Simulation summary

| Compound | Space group | Theory | Remark | Result |
|---|---|---|---|---|
| Nb2Au2SeS5 | #8 | PBEsol | - | unit-cell volume 364.1 Å³; number of formula units Z 2; volume per atom 18.21 Å³ |
| AlLiS2 | #166 | r²SCAN+D4 | - | unit-cell volume (hexagonal axes) 231.2 Å³; number of formula units Z 3 |
| Ni3CuP8 | P-1 | r2SCAN | - | unit-cell volume (12 atoms) 179.9 Å³ |
| BiPd4Se | #74 | r2SCAN | - | unit-cell volume (Z = 4) 428.6 Å³ |
| ReTiSr2O6 | #225 | r2SCAN | - | unit-cell volume 489.2 Å³; number of atoms in the cell 40 |
| AgCa2LiBr6 | #146 | r2SCAN | - | unit-cell volume (hexagonal axes) 867.6 Å³; number of atoms in the cell 30 |
| 2H-InAs | - | PBEsol | - | unit-cell volume 112.2 Å³; number of formula units Z 2 |
| In2PSb | #115 | PET-OMat-S (machine-learned potential) | - | unit-cell volume 125.1 Å³; number of atoms in the cell 4 |
| ZnCdCs4Ge2 | #12 | PBEsol | - | unit-cell volume 611.1 Å³; number of formula units Z 2 |
| BiAgSr | #216 | r2SCAN | - | unit-cell volume (12 atoms) 366.7 Å³ |
| LaCoNiAs2 | I-4m2 | rMS-RPBEl | doubtful: it relaxed to a cell whose proportions differ from the given one's by over 8% | unit-cell volume (10 atoms) 174.1 Å³ |
| PtMo2Se4Te2 | P-6m2 | r²SCAN+D3(BJ) | - | unit-cell volume 203.3 Å³; number of atoms in the cell 9 |
| RbO3Cl | #160 | PBEsol | - | unit-cell volume (hexagonal axes, Z = 3) 259.0 Å³; volume per atom 17.26 Å³ |
| Bi3Se4 | #166 | rev-vdW-DF2 | - | unit-cell volume (hexagonal axes, Z = 3) 611.5 Å³; volume per atom 29.12 Å³ |
| Ir2Ti2La | #139 | MS2 | - | unit-cell volume (Z = 2) 197.3 Å³; volume per atom 19.73 Å³ |
| InMnTiC | #186 | SevenNet-0 (machine-learned potential) | - | unit-cell volume (Z = 2) 105.9 Å³ |